Simulation summary

With r²SCAN, we obtain for La₂Au₉Zn₃ (C222) a mean Bader basin volume (La) of 19.9 Å³, a mean Bader basin volume (Au) of 21.3 Å³ and a mean Bader basin volume (Zn) of 12.9 Å³.

With r2SCAN+rVV10, we obtain for ordered Ba₀.₅Sr₀.₅S (P4/nmm) a rms displacement at 298 K (Ba, c) of 0.099 Å, a rms displacement at 298 K (Ba, perpendicular to c) of 0.092 Å, a rms displacement at 298 K (Sr, c) of 0.092 Å, a rms displacement at 298 K (Sr, perpendicular to c) of 0.105 Å, a rms displacement at 298 K (S, c) of 0.100 Å and a rms displacement at 298 K (S, perpendicular to c) of 0.102 Å.

Calculations on FeNi₃Ge₄ (Pm) with GGA-PBEsol yield a volume of 13.0 Å³/atom.

With r²SCAN, we obtain for Be₄TeO₇ (F4̄3m) an elastic constant (C11) of 319 GPa, an elastic constant (C12) of 143 GPa and an elastic constant (C44) of 152 GPa.

With r²SCAN, we obtain for K₃CaHP₂O₈ (C2/m) a bulk over shear modulus of 1.65, a longitudinal sound speed of 6.13 km/s, a transverse sound speed of 3.55 km/s, a mean sound speed of 3.94 km/s, a Debye temperature of 488 K and a minimum lattice thermal conductivity of 1.3 W/(m K).

With r²SCAN, we obtain for Hf₂Co₂Ga (Immm) a site moments (Hf) of -0.08 μB and a site moments (Co) of 0.96 μB.

With HSE, we obtain for the (0 0 1) surface of ullmannite-type IrBiSe (thickness t = 6.3 Å) a theoretical smallest direct gap of 0.857 eV.

Calculations on the (101̄1) surface of CoIr₂ (P6₃/mmc) with LDA yield a work function of 5.56 eV.

With AMSET (r2SCAN's bands fitted to HSE06's, with spin-orbit coupling), we obtain for GaAlO3 (R-3) (temperature: 300, bands: hse06, carriers: electrons, doping: 19) a Seebeck coefficient with 10¹⁹ electrons per cm³ at 300 K by AMSET of -138 μV/K, a peak power factor with electrons at 300 K by AMSET of 4.5 μW/(cm K²), a peak power factor with electrons at 300 K by AMSET along the best axis of 4.6 μW/(cm K²), a ratio of the best axis's peak power factor with electrons at 300 K by AMSET to the worst axis's at that doping of 1.0 and a peak figure of merit with electrons at 300 K for an assumed lattice of 0.13.

With r²SCAN, we obtain for VNi₂Pt (I4̄m2) a plasma frequency of 3.96 eV, a rms Fermi velocity of 3.21 ×10⁵ m/s, a resistivity times mean free path of 10.7 ×10⁻¹⁶ Ω m², a lowest plasma frequency of 3.56 eV, a highest plasma frequency of 4.15 eV and a resistivity times mean free path along best axis of 9.64 ×10⁻¹⁶ Ω m².

With r2SCAN+U, we obtain for Rb₄Fe₂O₅ (C2/c) (at 300 kelvin) a frequency below which heat is carried in 100 nm grains (50%) of 40 cm-1 and a frequency below which heat is carried in 100 nm grains (90%) of 323 cm-1.

With r²SCAN, we obtain for Pt₃Si₂ (Cmcm) an interband ε2 (3 eV) of 13 and an interband ε2 (5 eV) of 8.7.

Calculations on Au₃Ag₂ (C2/m) (at a pressure of 8 GPa) with MACE-MPA-0 (machine-learned potential) (remark: without LO-TO splitting) yield a top optical phonon of 162 cm-1.

Calculations on PdAg₂Au₂ (P1̄) with r²SCAN yield a states at the Fermi level of 0.27 per eV per atom.

With r²SCAN, we obtain for SrCa₂GeO (P4/mmm) a bulk modulus of 59 GPa.

Calculations on interstitial Li in Li8N2Se (I41md) with DD-RSH-CAM yield a transition level above valence band (+1/0) of 3.72 eV and a transition level below conduction band (+1/0) of 0.01 eV.

Calculations on Sc2SnTe4 (C2/m) with HSE06 with spin–orbit coupling yield a undoped Seebeck coefficient (best conducting, 300 K) of -222 μV/K, a undoped Seebeck coefficient (best conducting, 600 K) of -139 μV/K, a undoped Seebeck coefficient (best conducting, 900 K) of -104 μV/K, a undoped Seebeck coefficient (second, 300 K) of -62 μV/K, a undoped Seebeck coefficient (second, 600 K) of -28 μV/K and a undoped Seebeck coefficient (second, 900 K) of -8 μV/K.

Calculations on Mn on Pb's site in Na4PbO4 (P-1) with r2SCAN with HSE06 band edges (remark: further charges may be stable) yield a zero phonon line (electron capture at charge +2) of 2.51 eV, a relaxation energy (electron capture at charge +2) of 0.94 eV, a mean phonon energy (electron capture at charge +2) of 77 meV, a lower bound on the Huang Rhys factor (electron capture at charge +2) of 12.2 and an emission peak if radiative (electron capture at charge +2) of 1.58 eV.

With r2SCAN+rVV10, we obtain for Sn₄SbSe₃ (I4/mmm) a mean Bader basin volume (Sn) of 24.0 Å³, a mean Bader basin volume (Sb) of 31.9 Å³ and a mean Bader basin volume (Se) of 29.9 Å³.

With r²SCAN, we obtain for ScCuSi3 (P2/m) (remark: metallic, and in good metals electrons carry most of the heat) a bulk over shear modulus of 1.66, a longitudinal sound speed of 7.06 km/s, a transverse sound speed of 4.08 km/s, a mean sound speed of 4.53 km/s, a Debye temperature of 538 K and a minimum lattice thermal conductivity of 1.3 W/(m K).

With r²SCAN, we obtain for YCoRuB₂ (I4̄m2) a states at the Fermi level per eV per atom of its element (Y 4d) of 0.21, a states at the Fermi level per eV per atom of its element (Co 3d) of 0.33, a states at the Fermi level per eV per atom of its element (Ru 4d) of 0.21 and a states at the Fermi level per eV per atom of its element (B 2p) of 0.098.

With PET-OMAD-S (machine-learned potential), we obtain for MgZr₂ScRu₂ (I4mm) an energy of formation of -0.40 eV/atom.

With r²SCAN, we obtain for C15 ZrZn2 (Fd-3m) a mean Bader basin volume (Zr) of 16.9 Å³ and a mean Bader basin volume (Zn) of 16.4 Å³.

Calculations on LiCuPdF₆ (P4₂nm) with HSE yield a theoretical band gap of 0.00 eV.

With r2SCAN, against HSE06's band edges, we obtain for interstitial Ag in Zn2SiO4 (I-42d) a defect's deepest level, from the nearer band edge of 1.23 eV.

Calculations on Fe substituting for Co in CoGaGe (Pnma) (1 in 8) with GGA-PBEsol yield a substitution energy of 0.26 eV.

Calculations on Pb5Te4S (R-3m) with r2SCAN+rVV10 yield a theoretical band gap of 0.86 eV.

Calculations on LiFeF6 (R-3) (+5.4% shear strain between [0001] and [11-20]) with PBEsol0 yield a lowest optical phonon at the zone centre (negative if imaginary) of 79.01 cm⁻¹.

With r²SCAN, we obtain for CsP₃O₈ (P3̄) a r2SCAN gap without the coupling of 5.99 eV.

Calculations on SrLaAuIn (F4̄3m) with r²SCAN yield an absorption of a small sphere in water (400 to 700 nm) of 30 μm²/μm³ and an absorption of a small sphere in water (700 to 1350 nm) of 6.5 μm²/μm³.

With HSE, we obtain for Ni₃In₂Sn₃ (R3̄m) a lowest optical phonon at the zone centre (negative if imaginary) of -92.52 cm⁻¹.

Calculations on (NH3)2·H2O (P21/c) with r2SCAN+rVV10 yield a hole mass (along b) of 1.6 m_e and a hole mass (at 14° from a) of 11 m_e.